{"compound": "HfZr7Fe2Ni2As4", "space_group": "Cm, monoclinic", "method": "GGA-PBEsol", "unit cell volume (32 atoms) [Å³]": 548.3}
{"compound": "SrNi3V4O12", "space_group": "P-1, triclinic", "method": "PBE+U", "unit cell volume [Å³]": 208.8, "number of atoms in the cell": 20}
{"compound": "KSi2", "space_group": "P-3m1", "method": "r2SCAN+rVV10", "unit cell volume (Z = 1) [Å³]": 75.27}
{"compound": "K3RbSeTe4", "space_group": "R3m", "method": "GGA-PBE", "unit cell volume (hexagonal axes) [Å³]": 1180, "number of atoms in the cell": 27, "volume per atom [Å³]": 43.71}
{"compound": "Na5AgF6", "space_group": "C2/m, monoclinic", "method": "r²SCAN", "unit cell volume [Å³]": 304.3, "number of formula units Z": 2}
{"compound": "xenon", "space_group": "Im-3m, cubic", "method": "PET-MAD-S 1.6+D3(BJ) (machine-learned potential)", "unit cell volume (2 atoms) [Å³]": 121.9}
{"compound": "ScHfZrZn3", "space_group": "I4/mmm", "method": "PET-MAD-S 1.6 (machine-learned potential)", "unit cell volume [Å³]": 435.9, "number of formula units Z": 4}
{"compound": "K2N3Br", "space_group": "P4/mbm", "method": "HSE", "unit cell volume (Z = 2) [Å³]": 266.6}
{"compound": "RbLiThO3", "space_group": "Cmcm, orthorhombic", "method": "r²SCAN", "unit cell volume [Å³]": 417.4, "number of formula units Z": 4}
{"compound": "Cs2NaVS4", "space_group": "P21/m", "method": "r2SCAN+rVV10", "unit cell volume (16 atoms) [Å³]": 481.0}
{"compound": "magnesium hafnate", "space_group": "R3c, rhombohedral", "method": "r²SCAN", "unit cell volume (hexagonal axes) [Å³]": 340.8, "number of atoms in the cell": 30, "volume per atom [Å³]": 11.36}
{"compound": "Pb2CGe", "space_group": "Pmn21, orthorhombic", "method": "PET-MAD-S 1.6 (machine-learned potential)", "unit cell volume [Å³]": 198.1, "number of formula units Z": 2}